r2SCAN+rVV10 predicts that InSnBi in I41md has a magnetization M of 0.00 μB/atom.
r2SCAN+U predicts that Mg3 O4 V1 in P2/c, No. 13 has a magnetization M of 0.00 μB/atom.
r2SCAN+rVV10 predicts that ScTe2 in P-3m1 has a magnetization M of 0.00 μB/atom.
r²SCAN gives LiMnAl2 in Fm-3m (remark: the magnetic order is undecided) a magnetization M of 0.84 μB/atom.
r²SCAN gives D019 Fe3Ga in P6_3/mmc, No. 194 (ε = +1.6% along [0001], all other strain components zero) a magnetization M of 1.86 μB/atom.
r2SCAN+U predicts that Ba2 Cu2 Eu3 Mn2 O12 in I4/mmm, No. 139 has a magnetization M of 0.00 μB/atom.
r2SCAN+U+rVV10 gives Cl2 F2 Mn1 Tl2 in I4/mmm, No. 139 a magnetization M of 0.00 μB/atom.
r²SCAN predicts that Cu4 In2 Ti3 in P-3m1, No. 164 has a magnetization M of 0.20 μB/atom.
r2SCAN+rVV10 predicts that Ag2 Be1 Sn1 Te4 in I-42m, No. 121 has a magnetization M of 0.00 μB/atom.
HSE06 gives Ag1 Cu1 Si1 Te4 Zn1 in I-4, No. 82 a magnetization M of 0.00 μB/atom.
r²SCAN gives YbCo2Al9 in P6/mmm a magnetization M of 0.00 μB/atom.
r²SCAN predicts that Ca4MnTa3N8 in R-3m has a magnetization M of 0.29 μB/atom.
LDA+U gives FeAsF6 in R-3 (remark: not the ground state) a magnetization M of 0.62 μB/atom.
r²SCAN gives Ba2 O12 Sr2 Tl1 V3 in R-3m, No. 166 a magnetization M of 0.00 μB/atom.
PBEsol+SOC gives Co2 Cr1 Ge1 in P4/mmm, No. 123 a magnetization M of 1.00 μB/atom.
r2SCAN+rVV10 predicts that As3 Mn1 Sr3 in Pnma, No. 62 has a magnetization M of 0.57 μB/atom.
r2SCAN+rVV10 gives Ag1 Ba7 O2 Sb2 in I4/mmm, No. 139 a magnetization M of 0.00 μB/atom.
r2SCAN+U predicts that F6 Fe1 Zr1 in P-1, No. 2 has a magnetization M of 0.00 μB/atom.
r2SCAN+rVV10 predicts that I8 In2 Pa1 Sr1 in P2/m, No. 10 has a magnetization M of 0.00 μB/atom.
r²SCAN predicts that Co3NiSb12 in R-3 has a magnetization M of 0.05 μB/atom.
r²SCAN predicts that Fe9 Sn1 in P4/m, No. 83 has a magnetization M of 2.37 μB/atom.
r²SCAN gives Ba4RhBi in C2/c a magnetization M of 0.05 μB/atom.
r2SCAN+U gives Fe2 O4 Sr1 in Pnma, No. 62 a magnetization M of 0.00 μB/atom.
PBEsol gives VCrPt6 in P4/mmm (+1.5% biaxial strain in the (001) plane, other dimensions held) a magnetization M of 0.49 μB/atom.